| crystal | space group | method | result |
|---|---|---|---|
| zirconium hafnium tantalum nitride (ZrHf2Ta2N5) | No. 44 | PET-MAD-S 1.6 (machine-learned potential) | unit cell volume (20 atoms) 226.5 Å³; volume per atom 11.33 Å³ |
| Li2SrSiS4 | No. 121 | HSE06 | cell volume V (Z = 2) 327.2 Å³; volume per atom 20.45 Å³ |